Simulation summary

compound  space group  method  intrinsic coercive field [MV/cm]
CsSb2F7  C2  a switching path (energies and Berry phases in r2SCAN)  4.3
Ag<sub>2</sub>HgI<sub>4</sub>  Pmn2<sub>1</sub>  a switching path (energies and Berry phases in r2SCAN)  52.5
Mo1 Na2 O6 Ti1  R3  a switching path (energies and Berry phases in r2SCAN)  5.6
Sr<sub>2</sub>Nb<sub>2</sub>O<sub>7</sub>  Cmc2<sub>1</sub>  a switching path (energies and Berry phases in r2SCAN)  2.7
CaBrCl  Pca2<sub>1</sub>  a switching path (energies and Berry phases in r2SCAN+rVV10)  11.4
K<sub>2</sub>SiO<sub>3</sub>  Cmcm  a symmetry test for polarity (on r2SCAN+rVV10's structure)  0.0
Al(SO<sub>4</sub>)(OH)  C2/c  a symmetry test for polarity (on r2SCAN+rVV10's structure)  0.0
SbF<sub>3</sub>  Ama2  a switching path (energies and Berry phases in r2SCAN)  21.1
NaMoO<sub>3</sub>F  P2<sub>1</sub>/m  a symmetry test for polarity (on r2SCAN's structure)  0.0
CdSnF<sub>4</sub>  Aem2  a switching path (energies and Berry phases in r2SCAN)  17.3
CsAcGeTe<sub>4</sub>  P2<sub>1</sub>  a switching path (energies and Berry phases in r2SCAN+rVV10)  5.1